CaMgSb (space group I4/mmm) by optB88-vdW → lowest ω_opt(Γ) (< 0 if imaginary) 71.10 1/cm
NbNiPd (space group Cmcm, no. 63) by r²SCAN → CIE 1976 lightness 80, colour parameter a* 1, colour coordinate b* 0.00, C* value in CIELAB color space 1
SnWO5 (space group C2, no. 5) by MACE-MPA-0 (machine-learned potential) → volume 12.4 Å^3/atom
Te2Se (space group C2, no. 5), temperature: 300, bands: hse06, carriers: holes, doping: 19 by strained cells' stresses (r²SCAN) → P-wave modulus (AMSET input) 30 GPa
TiRuCoGa (space group F-43m, no. 216) by LDA → lowest ω_opt(Γ) (< 0 if imaginary) 230.5 1/cm
B2 RuAl (space group Pm-3m, no. 221) by HSE06 → density of states N(E) averaged over approximately E_F ± 0.4 eV 0.581 states/eV per atom
Cs2TlPaBr8 (space group P2/m, no. 10) by r²SCAN+rVV10 → computed direct band gap 0.77 eV, computed SOC-corrected band gap 0.61 eV
C8H12Ag2N4O6S (space group C2/c, no. 15) by r²SCAN+rVV10 → computed band-gap energy 1.45 eV
Hf2Ni2P3 (space group C2/m, no. 12) by r²SCAN → C_abs/V of a small sphere in water (400–700 nm) 15 μm²/μm³, C_abs/V of a small sphere in water (700–1350 nm) 5.5 μm²/μm³
SiAs2Te4 (space group R-3m), electrons by r²SCAN + SOC (remark: The undoped crystal's own electrons and holes change the coefficient by 10 μV/K or more up to 10²⁰ per cm³ at 300 K, up to 10²⁰ at 600 K and up to 10²¹ at 900 K, and the second set's often at heavier doping and lower temperature too. Those values hang on the overlap, and on giving electrons and holes the same relaxation time. r2SCAN can close a real gap. HSE06 gives these bands a gap of 0.02 eV) → 600 K Seebeck coefficient when doped to 1e+19 carriers per cubic centimeter -12 μV/K, 600 K Seebeck coefficient when doped to 1e+20 carriers per cubic centimeter -74 μV/K, 600 K Seebeck coefficient when doped to 1e+21 carriers per cubic centimeter -105 μV/K
YCuAsO (space group P4/nmm, no. 129) by r²SCAN → volume 16.3 Å^3/atom
Mg2ZnS3(010) surface (space group Cc, no. 9), terminated by MgZnS2 over Mg2S2, from the bulk band edges by HSE06 → surface ionisation energy 7.07 eV
La4Bi2O (space group I4/mmm) by r²SCAN+rVV10 → ΔH_f -1.61 eV per atom
SrCO3 (101) [Pnma] on a TaON (100) [P2_1/c] substrate by r²SCAN+rVV10 → work of separation 1.00 J m⁻², shortest interatomic distance across the interface 2.21 Å, dipole-induced potential shift at the interface -1.80 eV
RbBa3SbO6 (space group R-3c, no. 167) by r²SCAN → shortest Sb–O distance 2.04 Å, shortest Rb–O distance 2.74 Å, shortest Ba–O distance 2.76 Å
SrSnTa2O7 (space group I-4m2, no. 119) by r²SCAN → principal EFG component V_zz at the Ta site -6.91 ×10²¹ V/m², electric field gradient asymmetry η at the tantalum nucleus 0.43, absolute value of the nuclear quadrupole coupling constant of tantalum 530 MHz, highest pure quadrupole resonance frequency of tantalum 111 MHz
CuZn2Au3Si2Te8 (space group P-4) by r²SCAN → modulus of rigidity 22 GPa, Young modulus 59 GPa
CsScBr4 (space group C2/c, no. 15) by r²SCAN → r²SCAN energy gap without spin-orbit interaction 3.32 eV
YMn2Si2(001) surface (space group I4/mmm, no. 139), terminated by Si over 2 Mn by r²SCAN → vacuum work function 4.63 eV
ZnV2O4 (space group I4_1/a, no. 88), vanadium 2p core state, reference: vanadium, in space group 229 by r²SCAN → core-level shift excluding final-state screening 0.42 eV
Cd2SeTe(100) surface (space group P4/nmm, no. 129), t_film = 4.2 Å by LDA → surface electron affinity χ 4.33 eV
Te2O5 (100) [P2_1] on a Sn2S3 (001) [Pnma] substrate by r²SCAN+rVV10 with HSE06 band edges → valence band step from Sn2S3 to Te2O5 -2.04 eV, conduction band step from Sn2S3 to Te2O5 0.0680 eV
4H-Ge (space group P6_3/mmc, no. 194), temperature: 300 K by r²SCAN → lattice thermal conductivity along the a axis 46 W/(m·K), κ_lat (b axis) 46 W/(m·K), c-axis lattice thermal conductivity 39 W/(m·K); vs lab value: Ge (diamond, Fd-3m): thermal conductivity 60.2 W/(m K) (300 K), thermal conductivity 59.9 W/(m K) (300 K)
CuZn(OH)3Cl(001) surface (space group P2_1/m, no. 11), terminated by Cl over 3 H, from the bulk band edges by HSE06 → surface electron affinity χ 2.68 eV